First-principles data

With MACE-MPA-0+D3(BJ) (machine-learned potential), we obtain for Mg4HfSnO8 [P2/m, no. 10] a unit cell volume of 158.9 Å³, a number of formula units Z of 1 and a volume per atom of 11.35 Å³.
With DFT-PBE, we obtain for wurtzite HgTe [P63mc] a unit cell volume of 147.7 Å³, a number of formula units Z of 2 and a volume per atom of 36.92 Å³.
Calculations on C4H10F4GeS2 [P21/c, no. 14] with DFT (LDA) yield a unit cell volume of 769.9 Å³ and a number of atoms in the cell of 84.
Calculations on yttrium(III) phosphide [Cmcm, no. 63] with SCAN yield a unit cell volume (8 atoms) of 178.5 Å³.
With PET-OMat-S (machine-learned potential), we obtain for Ir3Ni2Cu [P3m1, no. 156] a unit cell volume of 78.84 Å³ and a number of formula units Z of 1.
With DFT-PBEsol, we obtain for SrAgP [P63/mmc, no. 194] a unit cell volume of 135.1 Å³, a number of formula units Z of 2 and a volume per atom of 22.51 Å³.
Calculations on Cs2ZnGe3Se8 [P212121, no. 19] with SCAN yield a unit cell volume of 1748 Å³, a number of atoms in the cell of 56 and a volume per atom of 31.21 Å³.
Calculations on Mg5Rh6Bi [Cmmm] with PET-OMAD-S (machine-learned potential) yield a unit cell volume of 364.9 Å³ and a number of formula units Z of 2.
With DFT-PBEsol, we obtain for SrCaBiI [R3m, no. 160] a unit cell volume (hexagonal axes, Z = 3) of 443.3 Å³.
With HSE06+D3, we obtain for W4Sb(N2)(N3)23 [P1, no. 1] a unit cell volume of 1189 Å³, a number of atoms in the cell of 76 and a volume per atom of 15.65 Å³.
Calculations on Pb2ZnWO6 [R3] with DFT-r2SCAN yield a unit cell volume (hexagonal axes) of 390.6 Å³ and a number of atoms in the cell of 30.
Calculations on argyrodite-type Ag7AsS6 with HSEsol yield a unit cell volume (56 atoms) of 1124 Å³.
Calculations on NaTlSiO4 [Pnma, no. 62] with DFT-r2SCAN yield a unit cell volume of 360.4 Å³ and a number of formula units Z of 4.
With DFT-r2SCAN, we obtain for Ba4PdP [P2/m, no. 10] a unit cell volume of 295.1 Å³, a number of formula units Z of 1 and a volume per atom of 49.19 Å³.
Calculations on C6H13Cl2Fe2NO11 [Cc, no. 9] with r2SCAN+U+rVV10 yield a unit cell volume of 1560 Å³, a number of formula units Z of 4 and a volume per atom of 11.14 Å³.
Calculations on Ho3OsO7 [C2221] with DFT-r2SCAN yield a unit cell volume (44 atoms) of 564.1 Å³.
With DFT (LDA), we obtain for L21 HfNi2Al a unit cell volume (16 atoms) of 209.2 Å³ and a volume per atom of 13.08 Å³.
With DFT-r2SCAN, we obtain for silicon(IV) oxide [P6322, no. 182] a unit cell volume of 188.0 Å³ and a number of formula units Z of 4.
Calculations on rhombohedral B13C2 with DFT-r2SCAN yield a unit cell volume (hexagonal axes) of 333.4 Å³ and a number of formula units Z of 3.
With DFT-PBEsol, we obtain for ordered AuGa0.5Al0.5Se2 [I-42m, no. 121] a unit cell volume of 385.4 Å³ and a number of atoms in the cell of 16.
Calculations on RbTlI2Br2 [Pnma, no. 62] with DFT-HSE06 yield a unit cell volume (Z = 4) of 1199 Å³.
With DFT-r2SCAN, we obtain for TmGaO3 [P-3c1, no. 165] a unit cell volume of 355.2 Å³, a number of formula units Z of 6 and a volume per atom of 11.84 Å³.
Calculations on La3Ni4Sn4 [Immm, no. 71] with DFT-PBE yield a unit cell volume (Z = 2) of 503.1 Å³ and a volume per atom of 22.87 Å³.
With rSCAN, we obtain for LaCu2 [P6/mmm, no. 191] a unit cell volume (3 atoms) of 61.96 Å³.